Al2 Ca1 S4 in #166 by DFT (LDA) -> reciprocal of the direction-averaged inverse hole effective mass 0.770 m0, polycrystalline shear modulus in the Voigt-Reuss-Hill approximation 21.62 GPa, E_Hill 55.75 GPa, second-order elastic constant C11 97.86 GPa, second-order elastic constant C12 39.33 GPa